Simulation summary

Compound	Symmetry	Functional	Remark	Result
InZr2N	P63/mmc, no. 194	r²SCAN	-	unit-cell volume (Z = 2) 139.8 Å³
NbSnTe4	P2/m	PBE+D3(BJ)	-	cell volume 173.4 Å³; number of atoms in the cell 6
BiY4La4Sb3	I4mm, no. 107	r2SCAN+SOC	-	unit-cell volume 761.5 Å³; number of formula units Z 2; volume per atom 31.73 Å³
melilite-type CdSr2Ge2OS6	-	r2SCANh	-	cell volume (24 atoms) 580.8 Å³
LuLiCs2I6	Fm-3m, no. 225	r²SCAN	-	unit cell volume (Z = 4) 1698 Å³
Zr2CaBaO6	Amm2, no. 38	GGA-PBE	-	unit cell volume 295.1 Å³; number of formula units Z 2
Pd5AuIn4	P4/mmm	MACE-MPA-0 (machine-learned potential)	-	unit cell volume (Z = 1) 176.6 Å³
Ga6Al2PAs7	P3m1	GGA-PBEsol	-	unit cell volume 358.8 Å³; number of atoms in the cell 16
Ta2WReP4	P-6m2	r²SCAN	-	conventional cell volume 119.5 Å³; number of atoms in the cell 8
Au5Mo	Cmmm, no. 65	r²SCAN	not the ground state	unit cell volume 211.1 Å³; number of atoms in the cell 12
LuH2S2Cl	P21/m, no. 11	GGA-PBEsol	-	volume of the conventional unit cell 205.9 Å³; number of atoms in the cell 12; volume per atom 17.16 Å³
CoGe2F6	C2/c, no. 15	r2SCAN+U	-	volume of the unit cell 532.4 Å³; number of formula units Z 4
SnGeSb4Te8	R-3m	rev-vdW-DF2	-	unit cell volume (hexagonal axes) 1338 Å³; number of formula units Z 3
GaAgFr2F6	Fm-3m, no. 225	r²SCAN	-	cell volume V 705.3 Å³; number of formula units Z 4; volume per atom 17.63 Å³
GeSbCl	P3m1	PET-OMAD-S (machine-learned potential)	doubtful: it relaxed to a cell whose proportions differ from the given one's by over 8%	unit cell volume 75.03 Å³; number of atoms in the cell 3
ZnAu2Pd	P4/mmm, no. 123	r²SCAN	-	unit cell volume 63.20 Å³; number of atoms in the cell 4; volume per atom 15.80 Å³